When NiIrAs6 (space group C2/m) is calculated with r2SCAN meta-GGA, the field gradient Vzz (Ni) is 1.90 ×10²¹ V/m², the field gradient's asymmetry (Ni) is 0.78, the quadrupole coupling size (Ni) is 7.43 MHz and the highest NQR line (Ni) is 4.08 MHz.